vdW-DF2 gives CdAu2GeTe4 in Amm2 a near-Fermi-level density of states (DOS, window half-width ≈ 0.4 eV) of 0.454 states/eV per atom.